Computed values

According to mBEEF, HgPbSe2 (space group P-4m2) has a conventional cell volume (Z = 1) of 138.7 Å³. At the PBEsol level, WV2Ge6 (space group C222) shows a unit cell volume (18 atoms) of 260.5 Å³.